Calculated properties

| crystal | symmetry | theory | remark | result |
|---|---|---|---|---|
| Ce$_3$Ni$_2$Al$_3$B (cerium nickel aluminum boride) | P$\bar{6}$2m | r²SCAN | - | conventional cell volume 165.3 Å³; number of atoms in the cell 9; volume per atom 18.37 Å³ |
| CoOsF$_6$ (cobalt osmium fluoride) | P$\bar{1}$ | r2SCAN+U | - | conventional cell volume (8 atoms) 101.5 Å³ |
| intermetallic LiRhZnSn | F$\bar{4}$3m | r²SCAN | - | conventional cell volume 242.2 Å³; number of formula units Z 4 |
| HfO$_4$S$_2$Sr$_2$Zr | I4/m | MACE-MPA-0 (machine-learned potential) | - | conventional cell volume 341.6 Å³; number of formula units Z 2 |
| intermetallic MgAuIn | P4$_2$/mmc | r²SCAN | - | conventional cell volume 403.4 Å³; number of atoms in the cell 18 |
| AcAgO$_6$Se | P312 | LAK | - | conventional cell volume 129.8 Å³; number of formula units Z 1; volume per atom 14.42 Å³ |
| intermetallic ZrAl$_2$Ga | I4/mmm | HSE | - | conventional cell volume 139.8 Å³; number of atoms in the cell 8 |
| PtSi (platinum silicide) | P2$_1$3 | GGA-PBEsol | - | conventional cell volume (8 atoms) 118.1 Å³ |
| HgMn6Se7 | I-4m2 | r²SCAN | - | conventional cell volume 739.7 Å³; number of atoms in the cell 28; volume per atom 26.42 Å³ |
| Na3CrO7 | Cmm2 | GGA-PBE | - | conventional cell volume 379.7 Å³; number of formula units Z 2 |
| AuIn2SnBi | P3m1 | WC | - | conventional cell volume (5 atoms) 133.4 Å³ |
| F$_6$NO$_2$V | Cmmm | rVV10 | - | conventional cell volume 250.2 Å³; number of atoms in the cell 20; volume per atom 12.51 Å³ |
| MgNi$_2$O$_4$ (magnesium nickel oxide) | I4$_1$/amd | r2SCAN+U | - | conventional cell volume (Z = 4) 278.9 Å³ |
| Pt | Fm$\bar{3}$m | vdW-DF2 | - | conventional cell volume (4 atoms) 69.46 Å³ |
| PdNiSi$_2$ (palladium nickel silicide) | Pmc2$_1$ | GGA-PBEsol | - | conventional cell volume 105.4 Å³; number of atoms in the cell 8 |
| OSb | Pm$\bar{3}$m | GGA-PBEsol | - | conventional cell volume (Z = 3) 98.66 Å³ |
| intermetallic Ba$_4$PtPd | C2/m | BEEF-vdW | - | conventional cell volume (Z = 2) 569.0 Å³ |
| GeInP | R3m | GGA-PBEsol | - | conventional cell volume (hexagonal axes) 198.3 Å³; number of formula units Z 3 |
| AlBN$_2$ | P3m1 | PET-OMAD-S+D3(BJ) (machine-learned potential) | - | conventional cell volume (4 atoms) 32.39 Å³ |
| intermetallic Y$_2$In$_5$Ga | Pbam | r²SCAN | - | conventional cell volume 380.0 Å³; number of formula units Z 2 |
| Nb$_3$V$_2$N$_5$ (niobium vanadium nitride) | Cm | GGA-PBEsol | - | conventional cell volume 195.9 Å³; number of atoms in the cell 20 |
| B27 SiTi | - | OFR2 | - | conventional cell volume (8 atoms) 116.9 Å³; volume per atom 14.61 Å³ |
| La$_3$Ga$_5$TaO$_{14}$ (lanthanum gallium tantalum oxide) | P321 | r²SCAN | - | conventional cell volume 307.7 Å³; number of atoms in the cell 23; volume per atom 13.38 Å³ |
| Ga₆TeSSe | Cm | PET-OMat-S (machine-learned potential) | - | conventional cell volume 422.0 Å³; number of atoms in the cell 18 |
| EuGeLi$_2$S$_4$ | I$\bar{4}$2m | GGA-PBE | - | conventional cell volume (Z = 2) 332.6 Å³ |
| H3OF | Cc | r2SCAN+rVV10 | - | conventional cell volume (Z = 4) 175.2 Å³; volume per atom 8.760 Å³ |
| C6H9N3S2 | P21 | rVV10 | doubtful: the cell isn't fully relaxed | conventional cell volume 462.9 Å³; number of atoms in the cell 40 |
| CaMgTe$_2$ (calcium magnesium telluride) | P4/mmm | optB88-vdW | - | conventional cell volume 120.4 Å³; number of formula units Z 1 |
| Cr$_2$CdC (chromium cadmium carbide) | R3m | MACE-MPA-0 (machine-learned potential) | - | conventional cell volume (hexagonal axes, 12 atoms) 151.5 Å³ |
| Al$_3$Ga$_4$NSb$_6$ | R3m | PET-MAD-S 1.6 (machine-learned potential) | - | conventional cell volume (hexagonal axes, Z = 3) 1108 Å³ |
| intermetallic TaNi$_2$In | Fm$\bar{3}$m | LDA | - | conventional cell volume 219.9 Å³; number of atoms in the cell 16 |
| ordered Mg$_{0.6}$Hg$_{0.4}$Se | R3m | LDA | - | conventional cell volume (hexagonal axes, 30 atoms) 795.0 Å³ |